Within DFT (PBE), Cd4TeSe3 (space group P-43m) is found to have a volume of the unit cell of 250.9 Å³, a number of atoms in the cell of 8 and a volume per atom of 31.36 Å³.

Be19SiS19 (space group P3) was studied in DFT (r2SCAN), where its volume of the unit cell equals 1146 Å³ and its number of atoms in the cell equals 78.

PbSi2 (space group I-4m2) was studied in DFT (r2SCAN), where its volume of the unit cell (Z = 4) equals 312.2 Å³.

Within DFT (r2SCAN), HgRh2Ca5 (space group I4/mcm) is found to have a volume of the unit cell (32 atoms) of 863.0 Å³ and a volume per atom of 26.97 Å³.